Calculated properties

[r²SCAN] mercury thallium telluride HgTl₅Te₂ (Pbam), (120)-oriented surface: work function = 3.5 eV
[GGA-PBEsol] hexagonal sodium phosphide (P6₃/mmc), (101̄0)-oriented surface, 12.8 Å thick film: work function = 3.1 eV